{"compound": "cotunnite-type CaF2", "measured": "CaF2 (Fm-3m): Young's modulus 99 GPa (Kodak Irtran 3); CaF2 (cubic, Fm-3m): shear modulus 42 GPa (polycrystal, 293 K)", "method": "r2SCAN", "G [GPa]": 36, "tensile modulus [GPa]": 95}